Simulation summary

Tb2(CN2)3 [C2/m] by the Bethe-Salpeter equation for an X-ray absorption spectrum (on r2SCAN's bands) -> BSE-calculated cross-section σ at the first peak of the nitrogen K-edge NEXAFS spectrum 2.22 Mb